crystal, space group, theory, result
lanthanum tin arsenide (La3SnAs), Pnma, r2SCAN+rVV10, tin site moment -0.03 μ_B
V-Mn-Al compound V6MnAl, Amm2, DFT-r2SCAN, manganese site moment 1.82 μ_B
cobalt rhodium iridium selenide (Co2RhIrSe8), P2/m, DFT-r2SCAN, cobalt site moment 1.64 μ_B; rhodium site moment 0.12 μ_B; iridium site moment 0.07 μ_B
Ti3Bi, Pm-3n, DFT-r2SCAN, titanium site moment 0.62 μ_B; bismuth site moment -0.04 μ_B